{"formula": "Sn4PtS8Se2", "sg": "P3m1", "case": "Sb substitutional on Sn (site 2 of 4), doped with 25% antimony", "xc": "HSE06+D3(BJ)", "calculated gap between filled and empty levels [eV]": 0.000}
{"formula": "Ta2W2O11", "sg": "R-3m", "case": "O vacancy, site 18h at 0.16 0.84 0.08, in the growth that favours it most", "xc": "r2SCAN+rVV10 with HSE06 band edges", "remark": "further charges may be stable", "formation energy with Fermi level at valence band top (charge +2) [eV]": -3.44, "formation energy with Fermi level at valence band top (charge +1) [eV]": -0.19, "formation energy with Fermi level at valence band top (charge 0) [eV]": 3.01}